First-principles data

compound, space group, method, result
Mn4O(PO4)2, "P21/c, No. 14", HSE06 hybrid DFT, sizes of the largest moments within atomic spheres (Mn) 4.22 μB
BaGdO3, R-3c, r2SCAN meta-GGA, permittivity at 633 nm (ε1) -1.5; permittivity at 633 nm (ε2) 1.5
Y2Rh5Zn5, "Pmmm, No. 47", r2SCAN meta-GGA, states at the Fermi level per eV per atom of its element (Y 4d) 0.54; states at the Fermi level per eV per atom of its element (Rh 4d) 0.69; states at the Fermi level per eV per atom of its element (Zn 3d) 0.019
Rb2NbSeCl5, I4mm, LAK, calculated smallest direct gap 2.080 eV